Calculated properties

When a monoclinic CdSbS₂Br(101) slab in C2/m (terminated by S over S and Br) is calculated with r²SCAN, the calculated band gap at the surface is 1.24 eV. We ran r²SCAN+rVV10 on a tetragonal PdKPS₄(001) slab in P4₂/mnm (terminated by a half layer of K over S) and found that its calculated band gap at the surface is 1.65 eV.